First-principles data

Ba4CaTiNb2O12 in Cm by r2SCAN → net magnetic moment μ 0.0 μB per atom
rhombohedral Zr₂VAl₃ in No. 166, ferromagnetic (101̄0) planes stacked antiferromagnetically by LDA → net magnetic moment μ 0.0 μB per atom
monoclinic La₃RhPd in No. 14 by r2SCAN → Drude plasma energy ħΩ_p 1.81 eV, rms band velocity at the Fermi level 2.07 ×10⁵ m/s, ρ·λ 34.0 ×10⁻¹⁶ Ω m², lowest free-carrier plasma energy 1.68 eV, largest intraband plasma frequency 1.98 eV, product of resistivity and electron mean free path along the most favourable axis 28.6 ×10⁻¹⁶ Ω m²
rhombohedral Sb₂Se₂Te in No. 166, uniaxial [112̄0] strain of -1% by LDA (VWN) → calculated Eg 0.3 eV
monoclinic ZrTe₃ (001) covered by orthorhombic CrB (010) by r2SCAN+rVV10 → work of separation W_sep 1.87 J/m², shortest distance across the interface 2.62 Å, contact potential difference Φ(CrB) − Φ(ZrTe₃) -0.750 eV
rhombohedral Y₆Se₃S₂ in No. 166 by r2SCAN+rVV10 → electric field gradient (EFG) Vzz at sulfur nuclei -0.63 ×10²¹ V/m², (Vxx − Vyy)/Vzz at the S site 0.00, unsigned quadrupole coupling constant (QCC) of S 1.06 MHz, highest S NQR frequency 0.530 MHz
rhombohedral Zr₂Ir₃In₂ in No. 166 by r2SCAN → ρ_calc 12.28 g/cm³, signed distance to the hull of all other phases (positive above) 0 meV atom⁻¹, cohesive energy per atom 6.09 eV atom⁻¹, N(EF) 0.27 per eV per atom
(2 1 0) alpha-thorium pyrophosphate surface, terminated by half a plane of ThO over O by r2SCAN → calculated surface band gap 2.48 eV
tetragonal MgCu₂SbS₄ in No. 121 by OFR2 → electronic density of states near the Fermi level (within about 0.4 eV) 0.329 states/eV per atom
orthorhombic ScPd₈Al₂ in No. 71 by r2SCAN → reflectance (λ = 450 nm) 56 %, reflectance (λ = 550 nm) 53 %, reflectance (λ = 633 nm) 56 %, reflectance (λ = 650 nm) 57 %
UPtGe in Imm2 by r2SCAN → elastic stiffness C44 54.9 GPa, elastic stiffness C55 51.2 GPa, elastic stiffness C66 53.2 GPa
tetragonal sodium tetrahydroborate in No. 137 by HSE06 → unit cell dimension a 4.326 Å, lattice constant c 5.836 Å, ρ_calc 1.151 g/cm³, ⟨dNN⟩ 1.423 Å, shortest interatomic contact 1.221 Å; vs experiment: a = 4.332 Å (low-temperature tetragonal, below 190 K, X-ray diffraction); NaBH4 (Fm-3m): density = 1.07 g/cm³
triclinic C₃₂H₂₆O₈ in No. 2 by r2SCAN+rVV10 → mh* (∥ b) 4.4 m₀, hole effective mass mh* at 21° to the [101̄] axis 34 m₀
triclinic C₈H₇NO₄S in No. 2 by r2SCAN+rVV10 → energy spacing of the two uppermost valence bands 0.22 eV
tetragonal Ti₄MnRh₃ in No. 123 by r2SCAN → V/N 14 Å3/atom
orthorhombic Sr₂PdSn₆ in No. 38 by r2SCAN → real part of the dielectric function at 633 nm -2.3, absorptive part ε2 of the complex permittivity for 633 nm light 16
tetragonal RbNa₂MnO₄ in No. 82 by rMS-RPBEl → highest spin magnetic moment among all atomic sites 1.594 μB
orthorhombic vanadium(III) oxyfluoride (VOF) in No. 31 by r2SCAN+U shifted to the HSE06 gap → refractive index n along [100] at λ = 589 nm 2.52, b-axis refractive index at 589 nm 2.29, n (E ∥ c, λ = 589 nm) 2.53
tetragonal La₂ScPd₄Sb₃ in No. 115 by PBEsol → electronic density of states near the Fermi level (within about 0.4 eV) 0.531 states/eV per atom, Voigt–Reuss–Hill shear modulus 24.55 GPa, Hill Young's modulus EH 68.09 GPa, second-order elastic constant C11 139.6 GPa, second-order elastic constant C12 68.27 GPa, second-order elastic constant C13 87.24 GPa
hexagonal Re₃Fe₂Si₃ in No. 193 by r2SCAN → mean E_vac for a set of vacancies 1.61 eV
monoclinic Ta₂ReS₅Se in No. 8 by r2SCAN+D3(BJ) → average interlayer spacing 6.170 Å
BiSeCl in Pnma, at 300 K by r2SCAN+rVV10 → median mean free path of heat-carrying phonons 11 nm, median phonon group velocity (heat-carrying modes) 1.3 km/s, thermal-conductivity-weighted median phonon lifetime 9.8 ps
monoclinic K₂TiHF₇ in No. 11 by r2SCAN → hole Fröhlich coupling constant 30.0, average LO phonon energy 36 meV
rhombohedral Rb₂KAu₃Bi₂ in No. 166 by PBEsol → CBM effective mass 0.24 m₀
orthorhombic ordered Zn₀.₅Cd₀.₅S₀.₅Se₀.₂₅Te₀.₂₅ in No. 40 by PBEsol (remark: doubtful: the gap is so narrow that the bands may be inverted) → CBM effective mass 0.09 m₀
tetragonal Y₂TaPt₃Si₄ in No. 115 by r2SCAN → N_4d(EF) of Y in states/(eV·Y atom) 0.36, N_5d(EF) of Ta in states/(eV·Ta atom) 1.61, N_5d(EF) of Pt in states/(eV·Pt atom) 0.22, N_3p(EF) of Si in states/(eV·Si atom) 0.13
cubic C (100)/rhombohedral CaPdF₆ (101̄1) heterointerface by r2SCAN+rVV10 with HSE06 band edges → valence band step from CaPdF₆ to C 2.40 eV, conduction band step from CaPdF₆ to C 3.27 eV
tetragonal Mg₅SiSb₂ in No. 119 by r2SCAN → compression modulus 45 GPa
Bi2GeSe4 in R-3m by r2SCAN+rVV10 → compression modulus 38 GPa
cubic Bi₄Ir₆O₁₉ in No. 197 by r2SCAN → mean Bader basin volume V_Bader of Bi 18.1 Å³, mean Bader basin volume V_Bader of Ir 11.2 Å³, mean Bader basin volume V_Bader of O 11.8 Å³
WMoSe4 in Cmm2 by r2SCAN+rVV10 → W 5d orbital occupancy per atom 5.0, DOS-weighted average of E − E_VBM over occupied W 5d states -3.18 eV, Mo 4d orbital occupancy per atom 5.3, DOS-weighted average of E − E_VBM over occupied Mo 4d states -2.95 eV, Se 4p orbital occupancy per atom 4.2, DOS-weighted average of E − E_VBM over occupied Se 4p states -3.60 eV
(1 0 2) tetragonal YZnAsO surface in No. 129, terminated by ZnO over As, from the bulk band edges by r2SCAN → VBM depth below vacuum 4.2 eV